Formula	Symmetry	System	Theory	Remark	Result
ML SnS2/TaSe2 interface	-	-	r2SCAN+rVV10	-	unrelaxed W_sep 0.241 J m⁻²; height of the monolayer above the substrate surface 3.389 Å; WF of the contact 5.609 eV; vacuum-level shift ΔE_vac upon sheet adsorption -0.049 eV
Au2Mg3Ba	P6/mmm, hexagonal	-	r2SCAN	-	bulk modulus K 51 GPa
non-crystalline 51Ta2O5-49Ga2O3 (mol%)	-	-	r2SCAN+rVV10	a learned potential made the glass	density (d) 6.560 g/cm^3; Young's modulus 92.422 GPa; average coordination number of the cations 5.049; average bond length 1.930 Å; energy of formation from the elements -2.586 eV/atom
CdBiS2Br	C2/m, monoclinic	V_Bi, in the growth limit that most favours this defect	r2SCAN with HSE06 band edges	-	E_form at the VBM (q = -3) 6.38 eV
Ca2B2O5	P212121	at 300 K	r2SCAN	-	median mean free path of heat-carrying phonons 23 nm; median velocity of the phonons responsible for heat conduction 3.3 km/s; median phonon scattering time for heat-carrying modes 6.1 ps
Ag2SnGeS4	Pmn21	holes	r2SCAN+SOC	-	Seebeck coefficient (1e+18 cm⁻³ doping, 600 K) 671 uV/K; Seebeck coefficient (1e+19 cm⁻³ doping, 600 K) 473 uV/K; Seebeck coefficient (1e+20 cm⁻³ doping, 600 K) 276 uV/K; Seebeck coefficient (1e+21 cm⁻³ doping, 600 K) 95 uV/K
RuAuF6	C2/m, monoclinic	-	HSE06	-	theoretical energy band gap 1.23 eV
Ba35GeO36	P3m1, trigonal	-	r2SCAN	-	E_f -2.67 eV/atom
CuZn2GaTe4	I-42m	(101) surface, ending in half a plane of Cu over Te, from the bulk band edges	r2SCAN+rVV10	-	surface IP 4.97 eV
VNb3Se10	Pm, monoclinic	-	rVV10	without LO-TO splitting	highest Γ-point phonon frequency 373 1/cm
InZnPTe	Pmn2_1, orthorhombic	light: sun, lifetime: 1, gap: HSE06, bands: semilocal	AMSET (on r2SCAN's bands)	-	electron mobility (μe) of the cell's absorber 1134.8 cm²/Vs; hole mobility in the cell 129.3 cm²/Vs
Sn3O4	P42/mbc	-	r2SCAN	-	E above hull 38 meV atom⁻¹; cohesive energy of the solid 4.59 eV/atom; theoretical density 5.95 g/cm^3; formation energy per atom including spin-orbit coupling -1.554 eV/atom